r2SCAN gives Au3FePd2 (P-1) an elastic constant (C44) of 56.1 GPa, an elastic constant (C55) of 37.6 GPa, an elastic constant (C66) of 33.3 GPa, an elastic constant (C14) of -8.1 GPa, an elastic constant (C15) of 7.8 GPa and an elastic constant (C16) of 9.4 GPa.

r2SCAN gives BiFMnSr (P4/nmm) a shear modulus of 26 GPa and a Young's modulus of 66 GPa.

r2SCAN gives BaRh2Sn (Pmmn) a unscreened plasma energy of free electrons of 3.05 eV, a least unscreened plasma energy over polarisations of 1.44 eV, a lowest plasmon of 10.18 eV, a sunlight absorbed by an opaque piece of 46 %, a daylight through a 10 nm film of 30 % and a width of hyperbolic range of 0.00 eV.

r2SCAN gives Ga10O20PdSr3 (C2/m) a calculated least direct gap of 2.48 eV.